Crystal  Space group  Method  Contrast of the reticle's dense line/space pattern [%]  Mask-induced best-focus difference between two pitches [nm]
trigonal Ba₆Rh₂Ag  P3̄1m  Meep, on r²SCAN+rVV10  95.9  13.8